First-principles data

rhombohedral gallium phosphate (GaPO4) in R-3, #148 by r2SCAN -> bulk modulus −V(∂P/∂V) 26.9 GPa
hexagonal La6PdZn2 in P-62m, #189 by r2SCAN -> bulk modulus −V(∂P/∂V) 31.8 GPa